DFT results

Task: estimate the DFT (r2SCAN) result for CaPdIn [Pnma].
Answer: root-mean-square displacement of calcium atoms along a at 298 K 0.107 Å, root mean square displacement (RMSD) of Ca along the crystallographic b axis at 298 K 0.112 Å, square root of the c-axis mean-square displacement (MSD) of Ca at 298 K 0.107 Å, root-mean-square displacement of palladium atoms along a at 298 K 0.110 Å, root mean square displacement (RMSD) of Pd along the crystallographic b axis at 298 K 0.106 Å and square root of the c-axis mean-square displacement (MSD) of Pd at 298 K 0.105 Å

Task: estimate the r2SCAN+U result for Bi2CoMnO6 [C2/c].
Answer: root-mean-square displacement of manganese atoms along a at 298 K 0.060 Å, root mean square displacement (RMSD) of Mn along the crystallographic b axis at 298 K 0.059 Å, square root of the c-axis mean-square displacement (MSD) of Mn at 298 K 0.058 Å, root-mean-square displacement of oxygen atoms along a at 298 K 0.089 Å, root mean square displacement (RMSD) of O along the crystallographic b axis at 298 K 0.085 Å and square root of the c-axis mean-square displacement (MSD) of O at 298 K 0.087 Å

Task: estimate the DFT (r2SCAN) result for BaZn(BO3)F [P-6].
Answer: square root of the c-axis mean-square displacement (MSD) of Ba at 298 K 0.085 Å, rms displacement of Ba perpendicular to c at 298 K 0.100 Å, square root of the c-axis mean-square displacement (MSD) of Zn at 298 K 0.095 Å, rms displacement of Zn perpendicular to c at 298 K 0.085 Å, square root of the c-axis mean-square displacement (MSD) of B at 298 K 0.098 Å and rms displacement of B perpendicular to c at 298 K 0.078 Å

Q: What does r2SCAN+U give for Ca2Cr2O7 [P-1]?
A: The root-mean-square displacement of calcium atoms along a at 298 K is 0.096 Å, the root mean square displacement (RMSD) of Ca along the crystallographic b axis at 298 K is 0.108 Å, the square root of the c-axis mean-square displacement (MSD) of Ca at 298 K is 0.102 Å, the root-mean-square displacement of chromium atoms along a at 298 K is 0.072 Å, the root mean square displacement (RMSD) of Cr along the crystallographic b axis at 298 K is 0.077 Å and the square root of the c-axis mean-square displacement (MSD) of Cr at 298 K is 0.077 Å.

Task: estimate the r2SCAN+rVV10 result for Ba3NbAs3O [Pnma].
Answer: root-mean-square displacement of arsenic atoms along a at 298 K 0.115 Å, root mean square displacement (RMSD) of As along the crystallographic b axis at 298 K 0.115 Å, square root of the c-axis mean-square displacement (MSD) of As at 298 K 0.114 Å, root-mean-square displacement of oxygen atoms along a at 298 K 0.094 Å, root mean square displacement (RMSD) of O along the crystallographic b axis at 298 K 0.110 Å and square root of the c-axis mean-square displacement (MSD) of O at 298 K 0.112 Å

Q: What does r2SCAN+rVV10 give for Mn2SnSe4 [Pnma]?
A: The root-mean-square displacement of selenium atoms along a at 298 K is 0.108 Å, the root mean square displacement (RMSD) of Se along the crystallographic b axis at 298 K is 0.113 Å and the square root of the c-axis mean-square displacement (MSD) of Se at 298 K is 0.103 Å.

Task: estimate the r2SCAN+U result for betaII-Li2FeSiO4.
Answer: root-mean-square displacement of lithium atoms along a at 298 K 0.100 Å, root mean square displacement (RMSD) of Li along the crystallographic b axis at 298 K 0.099 Å, square root of the c-axis mean-square displacement (MSD) of Li at 298 K 0.108 Å, root-mean-square displacement of iron atoms along a at 298 K 0.075 Å, root mean square displacement (RMSD) of Fe along the crystallographic b axis at 298 K 0.091 Å and square root of the c-axis mean-square displacement (MSD) of Fe at 298 K 0.097 Å

Q: What does r2SCAN+rVV10 give for Cs2HgPdCl6 [I4/mmm]?
A: The square root of the c-axis mean-square displacement (MSD) of Cl at 298 K is 0.181 Å and the rms displacement of Cl perpendicular to c at 298 K is 0.169 Å.

Task: estimate the DFT (r2SCAN) result for MgCd3O4 [Pmmm].
Answer: root-mean-square displacement of magnesium atoms along a at 298 K 0.082 Å, root mean square displacement (RMSD) of Mg along the crystallographic b axis at 298 K 0.123 Å, square root of the c-axis mean-square displacement (MSD) of Mg at 298 K 0.081 Å, root-mean-square displacement of cadmium atoms along a at 298 K 0.076 Å, root mean square displacement (RMSD) of Cd along the crystallographic b axis at 298 K 0.072 Å and square root of the c-axis mean-square displacement (MSD) of Cd at 298 K 0.075 Å

Task: estimate the DFT (r2SCAN) result for K2NiP2 [Cmcm].
Answer: root-mean-square displacement of potassium atoms along a at 298 K 0.149 Å, root mean square displacement (RMSD) of K along the crystallographic b axis at 298 K 0.156 Å, square root of the c-axis mean-square displacement (MSD) of K at 298 K 0.145 Å, root-mean-square displacement of nickel atoms along a at 298 K 0.138 Å, root mean square displacement (RMSD) of Ni along the crystallographic b axis at 298 K 0.112 Å and square root of the c-axis mean-square displacement (MSD) of Ni at 298 K 0.101 Å

Q: What does r2SCAN+rVV10 give for Ca5As4 [Cmce]?
A: The root-mean-square displacement of calcium atoms along a at 298 K is 0.097 Å, the root mean square displacement (RMSD) of Ca along the crystallographic b axis at 298 K is 0.106 Å, the square root of the c-axis mean-square displacement (MSD) of Ca at 298 K is 0.101 Å, the root-mean-square displacement of arsenic atoms along a at 298 K is 0.096 Å, the root mean square displacement (RMSD) of As along the crystallographic b axis at 298 K is 0.096 Å and the square root of the c-axis mean-square displacement (MSD) of As at 298 K is 0.097 Å.

Task: estimate the r2SCAN+U result for Ca2VO3 [Immm].
Answer: root-mean-square displacement of oxygen atoms along a at 298 K 0.072 Å, root mean square displacement (RMSD) of O along the crystallographic b axis at 298 K 0.075 Å and square root of the c-axis mean-square displacement (MSD) of O at 298 K 0.072 Å

Q: What does DFT (r2SCAN) give for BaZnF4 [Cmc21]?
A: The root-mean-square displacement of barium atoms along a at 298 K is 0.083 Å, the root mean square displacement (RMSD) of Ba along the crystallographic b axis at 298 K is 0.145 Å, the square root of the c-axis mean-square displacement (MSD) of Ba at 298 K is 0.122 Å, the root-mean-square displacement of zinc atoms along a at 298 K is 0.095 Å, the root mean square displacement (RMSD) of Zn along the crystallographic b axis at 298 K is 0.092 Å and the square root of the c-axis mean-square displacement (MSD) of Zn at 298 K is 0.089 Å.

Task: estimate the DFT (r2SCAN) result for LiBa3SbO6 [R-3c].
Answer: square root of the c-axis mean-square displacement (MSD) of Li at 298 K 0.170 Å, rms displacement of Li perpendicular to c at 298 K 0.228 Å, square root of the c-axis mean-square displacement (MSD) of Ba at 298 K 0.088 Å, rms displacement of Ba perpendicular to c at 298 K 0.085 Å, square root of the c-axis mean-square displacement (MSD) of Sb at 298 K 0.068 Å and rms displacement of Sb perpendicular to c at 298 K 0.066 Å

Task: estimate the r2SCAN+U result for Ba2VO4 [P21/c].
Answer: root-mean-square displacement of oxygen atoms along a at 298 K 0.121 Å, root mean square displacement (RMSD) of O along the crystallographic b axis at 298 K 0.114 Å and square root of the c-axis mean-square displacement (MSD) of O at 298 K 0.127 Å

Q: What does DFT (r2SCAN) give for ZnS [P3m1]?
A: The square root of the c-axis mean-square displacement (MSD) of Zn at 298 K is 0.102 Å, the rms displacement of Zn perpendicular to c at 298 K is 0.102 Å, the square root of the c-axis mean-square displacement (MSD) of S at 298 K is 0.089 Å and the rms displacement of S perpendicular to c at 298 K is 0.090 Å.